{"formula": "Cd3 Cl8 Mn1", "sg": "#166", "xc": "r2SCAN+U+rVV10", "effective hole mass parallel to the ab plane [m_0]": 2.5, "hole mass parallel to the c-axis [m_0]": 2.6}
{"formula": "Fe2 O8 Os1 Sc1", "sg": "#65", "xc": "r2SCAN+U", "hole effective mass along [010] [m_0]": 1.7, "hole mass along the a-axis [m_0]": 2.3, "hole mass parallel to the c-axis [m_0]": 2.9}
{"formula": "SrCaCdBi2", "sg": "Cmc21", "xc": "r2SCAN+rVV10", "hole effective mass along [010] [m_0]": 0.065, "hole mass along the a-axis [m_0]": 0.56, "hole mass parallel to the c-axis [m_0]": 1.3}
{"formula": "Hg1 I6 Np1 Sr1", "sg": "#149", "xc": "r2SCAN+rVV10", "effective hole mass parallel to the ab plane [m_0]": 1.4, "hole mass parallel to the c-axis [m_0]": 3.3}
{"formula": "Co1 Ga2 O8 Te1", "sg": "#65", "xc": "r2SCAN+U", "hole mass along the a-axis [m_0]": 1.6, "hole effective mass along [010] [m_0]": 1.8, "hole mass parallel to the c-axis [m_0]": 1.9}
{"formula": "Ba4 H14 Mg3", "sg": "#189", "xc": "DFT-r2SCAN", "effective hole mass parallel to the ab plane [m_0]": 1.5, "hole mass parallel to the c-axis [m_0]": 0.85}
{"formula": "Ag3 Na2 O6 Os1", "sg": "#12", "xc": "DFT-r2SCAN", "hole effective mass at 3° from the c axis [m_0]": 0.33, "hole effective mass at 3 degrees from the direction perpendicular to the bc plane [m_0]": 5.2, "hole effective mass along [010] [m_0]": 17}
{"formula": "FrNi(SeO4)2", "sg": "P-1", "xc": "r2SCAN+U", "hole effective mass mh* at 15° from [010] [m_0]": 4.7, "hole mass 26° off [101̄] [m_0]": 8.6, "hole mass 20° off [11̄1] [m_0]": 31}